First-principles data

- monoclinic Li2CuSiO4 (C2/c): r2SCAN bulk modulus B_0 107 GPa